Simulation summary

We ran SOGGA on rhombohedral In3GaP3As (space group R3m) and found that its average volume per atom is 24.5 A^3/atom.